When the TaNbCrFe (1 1 0) surface (P4mm) (thickness t = 4.3 Å) is calculated with PBEsol+DMFT, the γ is 33.168 mJ/(mol K²).
We ran PBEsol+DMFT on MgRuNi<sub>2</sub>C (P4/mmm) and found that its γ is 2.690 mJ/(mol K²).
We ran PBEsol+DMFT on W<sub>2</sub>Ru (P-3m1) (in the V<sub>2</sub>Ru lattice) and found that its γ is 7.110 mJ/(mol K²).
We ran PBEsol+DMFT on titanium monoselenide (TiSe) (P-6m2) and found that its γ is 1.014 mJ/(mol K²).
When B1-molybdenum mononitride (MoN) is calculated with PBEsol+DMFT, the γ is 5.302 mJ/(mol K²).
We ran PBEsol+DMFT on Sc<sub>2</sub>FeIn (P4/mmm) and found that its γ is 4.608 mJ/(mol K²).
We ran PBEsol+DMFT on Co<sub>4</sub>ZnGa<sub>3</sub> (P4/mmm) and found that its γ is 9.784 mJ/(mol K²).
When Cr3W3Ge2 (R32) is calculated with PBEsol+DMFT, the γ is 15.008 mJ/(mol K²).
We ran PBEsol+DMFT on CoPtZn2 (Fm-3m) and found that its γ is 7.548 mJ/(mol K²).
We ran PBEsol+DMFT on VCo<sub>2</sub>Pb (I4/mmm) (in the VCo<sub>2</sub>Ge lattice) and found that its γ is 29.192 mJ/(mol K²).
When Pd<sub>7</sub>Li (Fm-3m) (in the Pd<sub>7</sub>Ni lattice) is calculated with PBEsol+DMFT, the γ is 36.008 mJ/(mol K²).
We ran PBEsol+DMFT on WNiIrCo (Ama2) and found that its γ is 10.292 mJ/(mol K²).
When Hf3VN4 (P-6m2) (on the lattice of Hf3NbN4) is calculated with PBEsol+DMFT, the γ is 18.576 mJ/(mol K²).
We ran PBEsol+DMFT on Co<sub>3</sub>PtPd (R3m) and found that its γ is 121.40 mJ/(mol K²).
When WMoAl<sub>2</sub> (Cmmm) is calculated with PBEsol+DMFT, the γ is 5.916 mJ/(mol K²).
When Ir<sub>4</sub>NiSi<sub>2</sub> (R-3m) ((0001)-plane biaxial strain: +3%) is calculated with PBEsol+DMFT, the γ is 12.306 mJ/(mol K²).